Calculated properties

formula; space group; functional; reflectance at a wavelength of 450 nm [%]; reflectance at a wavelength of 550 nm [%]; reflectance at a wavelength of 633 nm [%]; reflectance at a wavelength of 650 nm [%]
Nb₂Ti₂BaO₆; P4/mmm; r²SCAN+U; 36; 41; 39; 40
NbHfSb; Pnma; r2SCAN meta-GGA; 47; 52; 53; 53
La2Rh4AlGe3; P-4m2; r2SCAN meta-GGA; 47; 48; 48; 50
Al₁₂Ta; Im3̄; r2SCAN meta-GGA; 73; 70; 73; 73
RhHf₃Si₃; Cmcm; r2SCAN meta-GGA; 47; 48; 49; 49
Ir5Al6; Immm; r2SCAN meta-GGA; 44; 53; 50; 49
Ti3Co2; P4/mmm; r2SCAN meta-GGA; 53; 49; 48; 48
PaTh₃Se₄; I4/mmm; r²SCAN+rVV10; 25; 58; 71; 72
AlNaSi; P4/nmm; r2SCAN meta-GGA; 51; 42; 38; 37
CuPdRhMg₃Y₃; P6̄; r2SCAN meta-GGA; 53; 57; 59; 60
Ga₃Rh₂NiSc₃; P6̄2m; r2SCAN meta-GGA; 52; 52; 45; 46
LaBa₃O₄; C2/m; r2SCAN meta-GGA; 6; 2; 1; 3
Zn₁₃Ti; C2/m; r2SCAN meta-GGA; 67; 65; 65; 66
V₆P₂N; C2/m; r2SCAN meta-GGA; 55; 56; 59; 59
Cu₅Mg₇Ca; Imm2; r2SCAN meta-GGA; 64; 76; 83; 84
CuLa₄Ge₈; Pmm2; r2SCAN meta-GGA; 47; 49; 52; 53
ScCa₄S₅; I4/mmm; r2SCAN meta-GGA; 14; 11; 9; 8
In₅Ir₂Y₄; P2/m; r2SCAN meta-GGA; 46; 57; 63; 63
Ta4Nb5W; P4/mmm; r2SCAN meta-GGA; 51; 49; 50; 51
Zn₂Au₄La₃; C2/m; r2SCAN meta-GGA; 48; 59; 71; 72
Rh₂MnMgC; P4/mmm; r2SCAN meta-GGA; 52; 51; 51; 51
Zn₄Pd₅Mg; P4/mmm; r2SCAN meta-GGA; 49; 56; 64; 65
InAu₂La₃; P4/mmm; r2SCAN meta-GGA; 52; 61; 61; 60
Y₄LaSb₅; Immm; r²SCAN+rVV10; 38; 39; 39; 39